Computed values

Compound & Symmetry & Functional & Remark & Net moment per formula unit [μB] \\
\hline
FeCoPd2 & Fm-3m & DFT (r2SCAN) & another spin order may be lower & 5.78 \\